Computed values

compound & symmetry & theory & result \\
\hline
hafnium carbide & R3m & PET-MAD-S 1.6 (machine-learned potential) & unit cell volume (hexagonal axes) 1044 Å³; number of atoms in the cell 66; volume per atom 15.81 Å³ \\
Y$_5$ZrCu$_4$ & P4/mmm & r2SCAN meta-GGA & conventional cell volume 221.1 Å³; number of atoms in the cell 10 \\
GaSbSe & P$\bar{3}$m1 & r2SCAN+rVV10 & unit cell volume (6 atoms) 169.9 Å³ \\
europium & Im$\bar{3}$m & vdW-DF2 & conventional cell volume (2 atoms) 86.88 Å³ \\
antiperovskite Mn3PdN & Pm-3m & DFT (PBE) & cell volume V 60.20 Å³; number of formula units Z 1 \\
Cs6InAs3 & P21/m & r2SCAN+rVV10 & cell volume 780.8 Å³; number of atoms in the cell 20 \\
C5H5FIN & P21/m & rVV10 & unit-cell volume 348.2 Å³; number of atoms in the cell 26 \\
epsilon-iron & - & EAM (force field) & volume of the unit cell 24.66 Å³; number of atoms in the cell 2 \\